Calculated properties

r2SCAN+rVV10 run on ordered Mg0.75Hg0.25Se in #31, (100) surface, top layer MgHgSe2, then Mg2Se2, from the bulk band edges finished: surface IP = 6.39 eV
r2SCAN with spin–orbit coupling run on KPrTe2 in R-3m, holes finished: largest ratio of power factor to scattering time at 300 K = 3.2 ×10¹⁰ W/(m K² s), largest ratio of power factor to scattering time at 600 K = 10 ×10¹⁰ W/(m K² s), largest ratio of power factor to scattering time at 900 K = 19 ×10¹⁰ W/(m K² s)